Computed values

Within r2SCAN+rVV10 with HSE06 band edges, the cubic BaTe (100)/cubic ZrO2 (110) heterointerface is found to have a valence-band edge of the film above that of the substrate of 2.55 eV and a conduction-band edge of the film above that of the substrate of -0.399 eV. the rhombohedral RbLaO2 (10-11)/InSe (0001) (P63/mmc) heterointerface was studied in r2SCAN+rVV10 with HSE06 band edges, where its valence-band edge of the film above that of the substrate equals 0.379 eV and its conduction-band edge of the film above that of the substrate equals 4.00 eV. the cubic GaP (110)/hexagonal MoS2 (0001) heterointerface was studied in r2SCAN+rVV10 with HSE06 band edges, where its valence-band edge of the film above that of the substrate equals -0.144 eV and its conduction-band edge of the film above that of the substrate equals 0.622 eV. P-3m1 Ge2As2Te5(0001) on F-43m InP(111)A, fit 2 was studied in r2SCAN+rVV10 with HSE06 band edges, where its valence-band edge of the film above that of the substrate equals -0.0363 eV and its conduction-band edge of the film above that of the substrate equals -0.966 eV. Within r2SCAN+rVV10 with HSE06 band edges, the orthorhombic Na2S5 (110)/spinel ZnRh2O4 (110) heterointerface is found to have a valence-band edge of the film above that of the substrate of 0.15 eV and a conduction-band edge of the film above that of the substrate of 0.00 eV. the hexagonal Ba4Ta2O9 (0001)/trigonal CaMg2N2 (0001) heterointerface was studied in r2SCAN+rVV10 with HSE06 band edges, where its valence-band edge of the film above that of the substrate equals -3.22 eV and its conduction-band edge of the film above that of the substrate equals -0.931 eV. Within r2SCAN+rVV10 with HSE06 band edges, the orthorhombic PbZrO3 (001)/cubic GaAs (110) heterointerface is found to have a valence-band edge of the film above that of the substrate of -2.43 eV and a conduction-band edge of the film above that of the substrate of -0.197 eV. Within r2SCAN+rVV10 with HSE06 band edges, the rock-salt MgO (100)/cubic ZnGa2O4 (100) heterointerface is found to have a valence-band edge of the film above that of the substrate of 2.05 eV and a conduction-band edge of the film above that of the substrate of 4.32 eV. the cubic KBr (100)/tetragonal SnO2 (100) heterointerface, coincidence cell 3 was studied in r2SCAN+rVV10 with HSE06 band edges, where its valence-band edge of the film above that of the substrate equals 1.14 eV and its conduction-band edge of the film above that of the substrate equals 3.80 eV. the trigonal Ac2O3 (0001)/cubic InP (111)A heterointerface, coincidence cell 2 was studied in r2SCAN+rVV10 with HSE06 band edges, where its valence-band edge of the film above that of the substrate equals -2.01 eV and its conduction-band edge of the film above that of the substrate equals 1.49 eV. the rhombohedral MgAl2Se4 (0001)/orthorhombic Ta3N5 (001) heterointerface was studied in r2SCAN+rVV10 with HSE06 band edges, where its valence-band edge of the film above that of the substrate equals -0.739 eV and its conduction-band edge of the film above that of the substrate equals -1.02 eV. the tetragonal AlGaAs2 (112) [zincblende (110)]/tetragonal CdSiAs2 (110) heterointerface, coincidence cell 3 was studied in r2SCAN+rVV10 with dielectric-dependent hybrid r2SCAN band edges (remark: not checked against measurements), where its valence-band edge of the film above that of the substrate equals -0.11 eV and its conduction-band edge of the film above that of the substrate equals 0.20 eV.